Calculated properties

At the DFT (r2SCAN) level, monoclinic CoSF in P2/m, #10 (at 300 K) shows a κ_L ∥ a (within one 100 nm grain) of 5.0 W/(m·K), a κ_L along b in a single 100 nm grain of 10 W/(m·K) and a c-axis lattice thermal conductivity of a single 100 nm grain of 3.5 W/(m·K).

According to r2SCAN+rVV10, orthorhombic KCdPuTe3 in Cmcm, #63 has an onset of opposite-spin states below the top of the valence band of 0.65 eV and a spin splitting between the conduction band edges of 1.21 eV.

According to r2SCAN+rVV10 with HSE06 band edges, Tm on In's site in Na3Tm2InSe6 in C2/m (in the growth that favours it most) (remark: Its formation energy is below zero at every Fermi level, so either the crystal takes up this defect in bulk, or a competing phase that would limit it isn't listed) has an energy of defect formation with the Fermi level at the gap centre of -0.20 eV.

According to r2SCAN shifted to the HSE06 gap, cubic LiGdAuIn in F-43m, #216 has a direct absorption coefficient at 589 nm of 73 per μm and an ideal solar cell efficiency for a 0.5 μm thick absorber with direct absorption only of 1.1 %.

At the rev-vdW-DF2 level, tetragonal YLu3Zn2In2 in I4mm, #107 (remark: doubtful: it includes the strain energy of another functional's geometry) shows a formation energy referenced to the P4/mmm phases of Y2ZnIn and Lu2ZnIn of -1.366 meV/atom.

At the DFT (r2SCAN) level, orthorhombic Y2AlSn2 in Immm, #71 shows a zz component of the Sn electric-field-gradient tensor in its principal axis system of 16.6 ×10²¹ V/m² and an asymmetry parameter η of the Sn EFG tensor of 0.92.

At the r2SCAN+rVV10 level, orthorhombic SrTeS3 in P212121, #19 shows a hole effective mass along [100] of 0.68 m_0, a hole effective mass along the c axis of 0.84 m_0 and a hole effective mass along b of 1.6 m_0.

At the r2SCAN+rVV10 level, tetragonal KCaP in P4/nmm, #129 shows an in-plane (ab) hole effective mass of 3.3 m_0 and a hole effective mass along the c axis of 2.9 m_0.